Computed values

According to GGA-PBEsol, hexagonal Bi3Se3O (#176) has a cell volume V (Z = 2) of 387.9 Å³.
According to HSE, AuCd2InS4 (I-42m) has a cell volume V (Z = 2) of 397.7 Å³ and a volume per atom of 24.86 Å³.